1. CaAl2Si2 (P-3m1), conduction electrons: HSE06+SOC Seebeck coefficient at 600 K (doping 1e+18 per cm³) -50 μV/K, Seebeck coefficient at 600 K (doping 1e+19 per cm³) -54 μV/K, Seebeck coefficient at 600 K (doping 1e+20 per cm³) -79 μV/K, Seebeck coefficient at 600 K (doping 1e+21 per cm³) -52 μV/K
2. BaCa2Cu (P4/mmm): r²SCAN mean Bader basin volume (Ba) 45.4 Å³, mean Bader basin volume (Ca) 28.0 Å³, mean Bader basin volume (Cu) 41.3 Å³
3. Rh2Sn/β-Ga2O3(100) interface: r2SCAN with HSE06 band edges (remark: this method failed its lab check) electron barrier 0.47 eV, hole barrier 3.71 eV
4. La2PbSb (Cmcm): r2SCAN+rVV10 permittivity at 633 nm (ε1) 7.0, permittivity at 633 nm (ε2) 14
5. amorphous AlN, Sn on Al's site: HSE06 (remark: this method missed its lab check in oxides; a learned potential made the glass) standard deviation over sites of the vertical level above valence band (charge 0 to +1) 0.49 eV, standard deviation over sites of the vertical level above valence band (charge 0 to -1) 0.50 eV, standard deviation over sites of the vertical level above valence band (charge -1 to 0) 0.62 eV
6. TiTeSe4 (Imma), conduction electrons: r2SCAN+SOC (remark: The undoped crystal's own electrons and holes change the coefficient by 10 μV/K or more up to 10¹⁸ per cm³ at 300 K, up to 10²⁰ at 600 K and up to 10²⁰ at 900 K, and the second set's often at heavier doping and lower temperature too. Those values, of which some even have their sign reversed, hang on the gap, and on giving electrons and holes the same relaxation time. r2SCAN usually makes a gap too narrow. HSE06 gives these bands a gap of 0.45 eV) highest power factor over relaxation time (300 K) 16 ×10¹⁰ W/(m K² s), highest power factor over relaxation time (600 K) 39 ×10¹⁰ W/(m K² s), highest power factor over relaxation time (900 K) 53 ×10¹⁰ W/(m K² s)
7. SrIrSi3 (I4mm): r²SCAN shear modulus 57.1 GPa, Young's modulus 147 GPa, Poisson ratio 0.28, density 6.63 g/cm³, hydrostatic bulk modulus 112 GPa, universal anisotropy index 0.08
8. LaY4LuO9 (Cm): ωB97X computed band gap 10.69 eV
9. CsRb3K2As2 (P3m1): r2SCAN+SOC valence spin splitting 0.00 meV, valence spin splitting coefficient α 0.06 eV Å, conduction spin splitting 0.00 meV
10. In5GaP4Sb2 (Pmm2), -0.8% biaxial strain in the (010) plane: r²SCAN longest distance from P to its first shell of neighbours 2.575 Å, strain normal to the (010) plane 0.550 %
11. Nb6WIr (Amm2): r²SCAN width of hyperbolic range 0.00 eV, mean interband ε2 from 800 to 2500 nm 68
12. Fr2Ni3S4 (Fmmm): r2SCAN+rVV10 field gradient Vzz (Fr) -12.5 ×10²¹ V/m², field gradient's asymmetry (Fr) 0.59, field gradient Vzz (S) -1.93 ×10²¹ V/m², field gradient's asymmetry (S) 0.19, quadrupole coupling size (S) 3.24 MHz, highest NQR line (S) 1.63 MHz
13. ZrNi9Al2 (P4/mmm): r²SCAN mean Bader charge (Zr) 1.56 e, mean Bader charge (Ni) -0.62 e, mean Bader charge (Al) 2.00 e
14. RhCu (Amm2): GGA-PBEsol volume 12.6 Å³/atom
15. In2GaSe2S (P3m1), +1.2% shear strain between [1-100] and [0001]: PBEsol+D3(BJ) computed smallest direct gap 0.547 eV
16. CaSc2TiO6 (R-3): GGA-PBEsol lowest optical phonon at the zone centre (negative if imaginary) 159.2 cm⁻¹, mean electronic relative permittivity 4.342, long-wavelength refractive index (mean over directions) 2.084, birefringence (extraordinary less ordinary index) -0.380